First-principles data

According to r²SCAN+rVV10, NaSc36As32Te8 (P3m1, #156) has a unit cell volume of 1722 Å³ and a number of atoms in the cell of 77.
According to PET-MAD-S 1.6 (machine-learned potential), Zr2CN (P-6m2, #187) has a unit cell volume (Z = 2) of 100.7 Å³.
According to r2SCAN, La4Al2O (I4/mmm, #139) has a cell volume of 404.2 Å³ and a number of atoms in the cell of 14.
According to r²SCAN+rVV10, RuIrTaSe6 (Pmn21) has a volume of the conventional unit cell (Z = 8) of 1542 Å³.